Au$_5$In$_2$Sn$_2$ in P$\bar{3}$m1, at 0.5 GPa by GGA-PBEsol (remark: doubtful) → length of lattice vector c 11.82 angstrom